First-principles data

PBEsol+DMFT run on vanadium iron scandium nitride VFe2ScN (space group P4/mmm) finished: Sommerfeld coefficient γ = 47.995 mJ/(mol K²)